When Ba$_{3}$NiO$_{4}$ (barium nickel oxide) (R$\bar{3}$c) is calculated with TASK, the net magnetic moment is 2.00 μB/formula unit.